{"formula": "AgMo3", "sg": "Pm-3m, No. 221", "xc": "PET-OMAD-S (machine-learned potential)", "unit cell volume (4 atoms) [Å³]": 61.46}
{"formula": "B2PSb", "sg": "R3m", "xc": "BEEF-vdW", "unit cell volume (hexagonal axes, 24 atoms) [Å³]": 362.1, "volume per atom [Å³]": 15.09}
{"formula": "CaGa2Pt2", "sg": "P4/nmm, No. 129", "xc": "r²SCAN", "unit cell volume [Å³]": 185.5, "number of formula units Z": 2, "volume per atom [Å³]": 18.55}
{"formula": "Hf4B2GeZn", "sg": "P-6m2", "xc": "optB88-vdW", "unit cell volume (Z = 1) [Å³]": 138.8}
{"formula": "O5TaV", "sg": "Cmmm, No. 65", "xc": "PBEsol", "unit cell volume [Å³]": 478.8, "number of atoms in the cell": 28}
{"formula": "TiRhGe", "sg": "Ima2", "xc": "r²SCAN", "unit cell volume [Å³]": 537.8, "number of atoms in the cell": 36}
{"formula": "CoCuAl2", "sg": "P2/m", "xc": "PBEsol", "unit cell volume [Å³]": 49.95, "number of formula units Z": 1}
{"formula": "Hf8N15Sc6", "sg": "I4/m, No. 87", "xc": "r²SCAN", "unit cell volume [Å³]": 681.5, "number of atoms in the cell": 58}
{"formula": "Cu5Ni", "sg": "C2/m, No. 12", "xc": "SevenNet-0 (machine-learned potential)", "unit cell volume (Z = 2) [Å³]": 138.5, "volume per atom [Å³]": 11.54}
{"formula": "KLiBaCaH6", "sg": "F-43m", "xc": "r²SCAN", "unit cell volume (40 atoms) [Å³]": 600.8}
{"formula": "CGe5", "sg": "P-6m2, No. 187", "xc": "r²SCAN+SOC", "unit cell volume (12 atoms) [Å³]": 229.5}
{"formula": "CuLuSn", "sg": "P63/mmc, No. 194", "xc": "PBEsol", "unit cell volume (Z = 2) [Å³]": 119.2}